We ran r2SCAN+U+rVV10 on TlYVCl$_6$ [P$\bar{3}$1c] and found that its mean Tl Bader volume is 32.8 Å^3, its mean Y Bader volume is 13.9 Å^3, its mean V Bader volume is 11.4 Å^3 and its mean Cl Bader volume is 32.8 Å^3. When ErSi [Pnma] is calculated with r²SCAN, the mean Er Bader volume is 17.1 Å^3 and the mean Si Bader volume is 24.5 Å^3. When praseodymium hydroxide [P6$_3$/m] is calculated with r²SCAN, the mean Pr Bader volume is 16.1 Å^3, the mean O Bader volume is 14.4 Å^3 and the mean H Bader volume is 3.2 Å^3. We ran r²SCAN on Mg$_4$PdIn [I4/mcm] and found that its mean Mg Bader volume is 10.5 Å^3, its mean Pd Bader volume is 43.0 Å^3 and its mean In Bader volume is 43.0 Å^3. We ran r²SCAN on Ba$_2$SrZn$_3$F$_{12}$ [R$\bar{3}$m] and found that its mean Ba Bader volume is 25.6 Å^3, its mean Sr Bader volume is 16.2 Å^3, its mean Zn Bader volume is 8.5 Å^3 and its mean F Bader volume is 14.0 Å^3. We ran r2SCAN+rVV10 on Rb$_2$Ac$_2$HfS$_6$ [C2/m] and found that its mean Rb Bader volume is 29.4 Å^3, its mean Ac Bader volume is 25.1 Å^3, its mean Hf Bader volume is 12.7 Å^3 and its mean S Bader volume is 35.2 Å^3. When Ca$_4$AuBi$_2$ [R$\bar{3}$m] is calculated with r2SCAN+rVV10, the mean Ca Bader volume is 16.1 Å^3, the mean Au Bader volume is 35.8 Å^3 and the mean Bi Bader volume is 56.4 Å^3. We ran r2SCAN+rVV10 on GeSbS [C2/m] and found that its mean Ge Bader volume is 17.8 Å^3, its mean Sb Bader volume is 32.0 Å^3 and its mean S Bader volume is 28.0 Å^3.